DFT results

With GFN1-xTB (tight binding), we obtain for tetragonal Ge3Si (P-4m2) (uniaxial strain ε = +4.5% along [001]) a calculated energy band gap of 0.00 eV.
Calculations on Cs2Na3(CN2)2(N3) (Fmmm) with r²SCAN (remark: without LO-TO splitting) yield a highest optical phonon frequency at Γ of 2155 cm^-1.